{"formula": "GdBiO4", "sg": "I41/a, No. 88", "xc": "r²SCAN+rVV10", "largest atomic moment [μB]": 6.87, "magnetisation [T]": 0.00, "lead of parallel spins over the best other order [meV per magnetic atom]": -1}